First-principles data

CoMnP6 in C2/m
functional: DFT (r2SCAN)
plasma frequency: 2.06 eV
rms Fermi velocity: 2.83 ×10⁵ m/s
resistivity times mean free path: 37.4 ×10⁻¹⁶ Ω m²
lowest plasma frequency: 1.88 eV
highest plasma frequency: 2.20 eV
resistivity times mean free path along best axis: 31.3 ×10⁻¹⁶ Ω m²

YNi3Si in P4mm
functional: DFT (r2SCAN)
plasma frequency: 4.38 eV
rms Fermi velocity: 3.94 ×10⁵ m/s
resistivity times mean free path: 11.3 ×10⁻¹⁶ Ω m²
lowest plasma frequency: 4.23 eV
highest plasma frequency: 4.67 eV
resistivity times mean free path along best axis: 10.5 ×10⁻¹⁶ Ω m²

Zn23Sc6Ge in Fm-3m
functional: DFT (r2SCAN)
plasma frequency: 3.30 eV
rms Fermi velocity: 4.35 ×10⁵ m/s
resistivity times mean free path: 21.7 ×10⁻¹⁶ Ω m²

Al2YLa in Amm2
functional: DFT (r2SCAN)
plasma frequency: 2.24 eV
rms Fermi velocity: 2.79 ×10⁵ m/s
resistivity times mean free path: 29.0 ×10⁻¹⁶ Ω m²
lowest plasma frequency: 2.00 eV
highest plasma frequency: 2.58 eV
resistivity times mean free path along best axis: 24.1 ×10⁻¹⁶ Ω m²

Co5HfSc2B2 in P4/mbm
functional: DFT (r2SCAN)
plasma frequency: 2.50 eV
rms Fermi velocity: 3.70 ×10⁵ m/s
resistivity times mean free path: 31.5 ×10⁻¹⁶ Ω m²
lowest plasma frequency: 1.40 eV
highest plasma frequency: 3.86 eV
resistivity times mean free path along best axis: 14.4 ×10⁻¹⁶ Ω m²

Sr2Mg2In3 in Cmcm
functional: DFT (r2SCAN)
plasma frequency: 3.13 eV
rms Fermi velocity: 4.42 ×10⁵ m/s
resistivity times mean free path: 24.0 ×10⁻¹⁶ Ω m²
lowest plasma frequency: 2.80 eV
highest plasma frequency: 3.69 eV
resistivity times mean free path along best axis: 17.3 ×10⁻¹⁶ Ω m²

Pt5Y3 in Cmmm
functional: DFT (r2SCAN)
plasma frequency: 4.27 eV
rms Fermi velocity: 6.60 ×10⁵ m/s
resistivity times mean free path: 18.7 ×10⁻¹⁶ Ω m²
lowest plasma frequency: 3.95 eV
highest plasma frequency: 4.52 eV
resistivity times mean free path along best axis: 16.4 ×10⁻¹⁶ Ω m²

Ag3Mg2Y3 in Immm
functional: DFT (r2SCAN)
plasma frequency: 3.93 eV
rms Fermi velocity: 5.20 ×10⁵ m/s
resistivity times mean free path: 18.1 ×10⁻¹⁶ Ω m²
lowest plasma frequency: 3.54 eV
highest plasma frequency: 4.58 eV
resistivity times mean free path along best axis: 14.4 ×10⁻¹⁶ Ω m²

SnAg6Ca12 in Im-3
functional: DFT (r2SCAN)
plasma frequency: 1.74 eV
rms Fermi velocity: 2.17 ×10⁵ m/s
resistivity times mean free path: 40.1 ×10⁻¹⁶ Ω m²

In2Ba7SbN2 in Cmmm
functional: r2SCAN+rVV10
plasma frequency: 1.24 eV
rms Fermi velocity: 2.57 ×10⁵ m/s
resistivity times mean free path: 84.8 ×10⁻¹⁶ Ω m²
lowest plasma frequency: 0.49 eV
highest plasma frequency: 1.49 eV
resistivity times mean free path along best axis: 59.5 ×10⁻¹⁶ Ω m²

Ga2Fe2Sc2C in C2/m
functional: DFT (r2SCAN)
plasma frequency: 2.47 eV
rms Fermi velocity: 2.95 ×10⁵ m/s
resistivity times mean free path: 25.5 ×10⁻¹⁶ Ω m²
lowest plasma frequency: 1.48 eV
highest plasma frequency: 3.55 eV
resistivity times mean free path along best axis: 13.8 ×10⁻¹⁶ Ω m²

Tl2KSb in Cmcm
functional: r2SCAN+rVV10
plasma frequency: 1.86 eV
rms Fermi velocity: 4.93 ×10⁵ m/s
resistivity times mean free path: 84.7 ×10⁻¹⁶ Ω m²
lowest plasma frequency: 1.84 eV
highest plasma frequency: 1.87 eV
resistivity times mean free path along best axis: 77.5 ×10⁻¹⁶ Ω m²